Calculated properties

Compound, Symmetry, Functional, Mean atomic volume [Å³/atom]
Au2RuF8, "P-1, triclinic", r2SCAN+rVV10, 14.3
Zn15RhO16, "Cm, monoclinic", r2SCANh, 11.9